Calculated properties

When Mg2Hg2ZnSe5 (space group Imm2) (on the lattice of Mg2Cd2ZnSe5) is calculated with r2SCAN-L, the computed band-gap energy is 0.92 eV. When a-(ZnO)$_{0.54}$(SnO$_2$)$_{0.46}$ is calculated with r2SCAN+rVV10 (remark: a learned potential made the glass), the minimum thermal conductivity at 300 K (Cahill-Pohl model) is 0.97 W/m-K, the high-temperature amorphous limit of thermal conductivity (Cahill–Pohl) is 1.1 W/m-K, the longitudinal elastic wave speed is 5.22 km/s and the transverse sound velocity is 2.63 km/s. When CH$_7$B$_3$O (space group P-1) is calculated with HSE06+BSE, the binding energy of the lowest zero-momentum exciton is 1.955 eV, the energy of the lowest optically active exciton is 3.771 eV and the BSE refractive index at 589 nm is 1.793. When BaAgIn2Pb (space group I4mm) is calculated with DFT (r2SCAN), the V$_{zz}$ at the In nucleus is -7.60 ×10²¹ V/m², the η$_Q$(In) is 1, the magnitude of the In quadrupole coupling constant is 142 MHz, the highest In NQR frequency is 21.6 MHz, the V$_{zz}$ at the Pb nucleus is -4.91 ×10²¹ V/m² and the η$_Q$(Pb) is 0.00. We ran DFT (r2SCAN) on ZrTi6Pb4 (space group R-3m) and found that its zirconium 4d occupation number per atom is 3.1, its Zr 4d-band center vs. E$_F$ (occupied states) is -1.58 eV, its titanium 3d occupation number per atom is 2.9, its Ti 3d-band center vs. E$_F$ (occupied states) is -1.37 eV, its lead 6s occupation number per atom is 1.5 and its Pb 6s-band center vs. E$_F$ (occupied states) is -9.39 eV. We ran DFT (r2SCAN) on ScRhPdPt (space group Pmmm) and found that its unscreened intraband plasma energy is 5.40 eV, its minimum unscreened plasma energy over polarizations is 5.12 eV, its lowest plasmon frequency is 9.42 eV, its solar-weighted absorptance of an optically thick sample is 39 %, its VLT (10 nm film) is 18 % and its spectral width of the hyperbolic regime is 0.00 eV. When Sc$_2$Zr$_3$Ni$_2$ (space group C2/m) is calculated with DFT (r2SCAN), the optical reflectivity R at 450 nm is 53 %, the optical reflectivity R at 550 nm is 56 %, the optical reflectivity R at 633 nm is 58 % and the optical reflectivity R at 650 nm is 57 %. We ran DFT (PBEsol) on strontium selenate (space group I4$_1$/a) (-2.25% (001) biaxial strain) and found that its min. optical phonon freq. at Γ (imag. as negative) is 97.91 cm^-1, its ε$_∞$ (isotropic average) is 3.236, its zero-frequency electronic refractive index (directional average) is 1.799 and its linear birefringence (e-ray index minus o-ray index) is -0.013. When MoCrAs$_3$ (space group C2/m) is calculated with DFT (r2SCAN), the ω$_p$ is 1.73 eV, the rms band velocity at the Fermi level is 2.16 ×10⁵ m/s, the bulk resistivity × electron mean free path is 37.8 ×10⁻¹⁶ Ω m², the minimum plasma energy ħω_p is 1.42 eV, the largest intraband plasma frequency is 1.92 eV and the product of resistivity and electron mean free path along the most favourable axis is 31.4 ×10⁻¹⁶ Ω m². When Sc2Ir2Ga3 (space group C2/m) is calculated with DFT (r2SCAN), the position of the reflectivity dip is 520 nm and the reflectivity at the bottom of the spectral dip is 43 %. We ran r2SCAN, against HSE06's band edges on Fe$_\text{i}$ in kyanite (Al$_2$SiO$_5$) and found that its donor energy level below the bottom of the conduction band is 1.58 eV, its acceptor ionisation energy (E$_A$ − E$_V$) is 6.20 eV and its energy separation between the deepest defect level and the nearest band edge is 3.62 eV. When Ga5Al6 (space group C2/m) is calculated with DFT (r2SCAN), the gallium 4s occupation number per atom is 1.2, the Ga 4s-band center vs. E$_F$ (occupied states) is -5.70 eV, the gallium 4p occupation number per atom is 2.0, the Ga 4p-band center vs. E$_F$ (occupied states) is -4.34 eV, the aluminum 3p occupation number per atom is 1.9 and the Al 3p-band center vs. E$_F$ (occupied states) is -4.44 eV. We ran TPSS on Cs$_2$GeCl$_2$I$_2$ (space group I4/mmm) and found that its electron band mass is 0.30 m₀. When holes in Ba2SrTi2O7 (space group I4/mmm) is calculated with HSE06+SOC, the peak thermoelectric power factor per relaxation time at 300 K is 24 ×10¹⁰ W/(m K² s), the peak thermoelectric power factor per relaxation time at 600 K is 41 ×10¹⁰ W/(m K² s) and the peak thermoelectric power factor per relaxation time at 900 K is 53 ×10¹⁰ W/(m K² s). We ran DFT (r2SCAN) on RhSbS (space group Pca21) (at 300 K) and found that its wavenumber below which vibrational modes carry 50% of the heat current is 65 cm^-1 and its wavenumber below which vibrational modes carry 90% of the heat current is 126 cm^-1. When YGaGe (space group I4$_1$md) is calculated with DFT (r2SCAN), the (ρλ)_max (worst transport axis) is 36.9 ×10⁻¹⁶ Ω m².